Computed values

[r2SCAN meta-GGA] Sc2NiPtC (P4/mmm): CIELAB lightness L* = 77, color coordinate a* = -8, color parameter b* = 9, CIE 1976 a,b chroma = 12